{"formula": "Na3SbO", "sg": "Cmc2_1", "xc": "r²SCAN+rVV10", "volume of the unit cell [Å³]": 1412, "number of atoms in the cell": 60}
{"formula": "BaYNiO4", "sg": "Pnma", "xc": "r²SCAN+U", "unit cell volume (56 atoms) [Å³]": 741.4, "volume per atom [Å³]": 13.24}
{"formula": "Ce6CoSi3", "sg": "Immm", "xc": "r2SCAN", "cell volume (Z = 4) [Å³]": 979.2}
{"formula": "V3TaRu2", "sg": "P4/mmm", "xc": "PBEsol", "unit cell volume (6 atoms) [Å³]": 82.93}
{"formula": "InGeSb", "sg": "P3m1", "xc": "PBEsol", "unit-cell volume [Å³]": 75.53, "number of formula units Z": 1}
{"formula": "HfCr5P3", "sg": "P2_1/m", "xc": "r2SCAN", "volume of the unit cell [Å³]": 239.4, "number of formula units Z": 2}
{"formula": "Nb3NiMo4", "sg": "P4/mmm", "xc": "r2SCAN", "conventional cell volume [Å³]": 126.6, "number of formula units Z": 1}
{"formula": "Cs2PdHg2H4", "sg": "I4/mmm", "xc": "r2SCAN", "unit-cell volume (18 atoms) [Å³]": 437.6, "volume per atom [Å³]": 24.31}
{"formula": "LiWO2", "sg": "R-3m", "xc": "PBEsol", "unit cell volume (hexagonal axes) [Å³]": 106.9, "number of formula units Z": 3, "volume per atom [Å³]": 8.906}
{"formula": "AcTaO4", "sg": "C2/c", "xc": "r2SCAN", "unit cell volume (24 atoms) [Å³]": 356.2}
{"formula": "Ca6BiSiN2", "sg": "Fm-3m", "xc": "AM05", "conventional cell volume (Z = 4) [Å³]": 886.9}
{"formula": "Ca2NiPtSn4", "sg": "Amm2", "xc": "r2SCAN", "unit cell volume (Z = 2) [Å³]": 359.4, "volume per atom [Å³]": 22.46}
{"formula": "Rh2InSi", "sg": "Pmmn", "xc": "r2SCAN", "volume of the conventional unit cell [Å³]": 131.6, "number of atoms in the cell": 8}
{"formula": "MnP-type NiSi", "xc": "PET-OMat-S (machine-learned potential)", "remark": "doubtful: it relaxed to a cell whose proportions differ from the given one's by over 8%", "volume of the unit cell [Å³]": 96.93, "number of atoms in the cell": 8}
{"formula": "CrSb2", "sg": "Pnnm", "xc": "vdW-DF-cx", "cell volume V [Å³]": 133.3, "number of formula units Z": 2, "volume per atom [Å³]": 22.22}
{"formula": "LiZnP", "sg": "F-43m", "xc": "PBEsol", "cell volume (Z = 4) [Å³]": 181.9, "volume per atom [Å³]": 15.16}
{"formula": "Mg2CdSb2", "sg": "P-4m2", "xc": "r²SCANh", "unit cell volume (5 atoms) [Å³]": 145.9}
{"formula": "IrPtPd2Si4", "sg": "Pm", "xc": "BLYP", "unit-cell volume [Å³]": 129.0, "number of formula units Z": 1}
{"formula": "Li3ScNi2", "sg": "Cm", "xc": "r2SCAN", "cell volume V [Å³]": 2431, "number of atoms in the cell": 144}
{"formula": "SrPbW2S8", "sg": "I-4", "xc": "PBEsol", "cell volume (24 atoms) [Å³]": 597.2, "volume per atom [Å³]": 24.88}
{"formula": "WSeS", "sg": "P-3m1", "xc": "r²SCAN+rVV10", "unit cell volume (Z = 2) [Å³]": 116.2, "volume per atom [Å³]": 19.36}
{"formula": "MgZn3O4", "sg": "Amm2", "xc": "PET-OMat-S (machine-learned potential)", "unit cell volume [Å³]": 206.7, "number of formula units Z": 2}
{"formula": "GaP", "sg": "Fmm2", "xc": "optB88-vdW", "volume of the unit cell [Å³]": 198.3, "number of formula units Z": 4, "volume per atom [Å³]": 24.79}
{"formula": "Li2Ti2WOF14", "sg": "I41/a", "xc": "r²SCAN+rVV10", "cell volume (Z = 8) [Å³]": 2006}